trigonal Al2BAs3 (P3m1), neutral Al vacancy (site 1 of 2), 24-atom simulation cell / revPBE (remark: doubtful) / cell spin magnetic moment 0.012 μB / largest single-site spin moment (m_max) 0.001 μB
ringwoodite (Mg2SiO4), neutral Mg vacancy, 28-atom simulation cell / PBEsol+D3 / cell spin magnetic moment 2 μB / largest single-site spin moment (m_max) 0.275 μB